At the PBEsol+D4 level, Al2GaBAs4 [Pmm2] (remark: doubtful) shows a ⟨ε∞⟩ of 11.54 and a polarization-averaged long-wavelength refractive index of 3.398.
According to r²SCAN+U, the V₂SiO₄ (1 1 0) surface [Pnma, orthorhombic] (terminated by 2 O, with SiO beneath, from the bulk band edges) has a surface EA of 2.63 eV.